DFT results

When Sn2As2Te5 in P-3m1, #164 is calculated with optB86b-vdW, the magnetic moment per formula unit is 0.00 μB.
When PbBe8Cu7Ni2 in P4/nmm, #129 is calculated with r2SCAN meta-GGA (remark: the magnetic order is undecided), the magnetic moment per formula unit is 0.4 μB.
We ran r2SCAN+U on CrTiMoO6 in P42nm and found that its magnetic moment per formula unit is 4.00 μB.
We ran r2SCAN meta-GGA on Np2BaF8 in C2/m, #12 and found that its magnetic moment per formula unit is 0.00 μB.
When Sc3In5TaO14 in P321 is calculated with DFT (PBEsol), the magnetic moment per formula unit is 0.00 μB.
We ran DFT (PBEsol) on AgVLu in Fmm2, #42 and found that its magnetic moment per formula unit is 0.00 μB.
We ran r2SCAN meta-GGA on PtSr3N2S2 in P-4m2, #115 and found that its magnetic moment per formula unit is 0.00 μB.
When RhCo15Ba16O48 in P-1, #2 is calculated with r2SCAN+U (remark: the magnetic order is undecided), the magnetic moment per formula unit is 2.00 μB.
When GaMn2Ge in Fm-3m, #225 is calculated with DFT-LDA (remark: another spin order may be lower), the magnetic moment per formula unit is 3.37 μB.
When TiCa4N4 in P-1, #2 is calculated with r2SCAN meta-GGA, the magnetic moment per formula unit is 0.00 μB.
We ran r2SCAN meta-GGA on CuRuFeMnTi2 in P4/nmm, #129 (remark: the magnetic order is undecided) and found that its magnetic moment per formula unit is 0.31 μB.
When TiSi2O6 in C2/c, #15 is calculated with HSEsol, the magnetic moment per formula unit is 0.00 μB.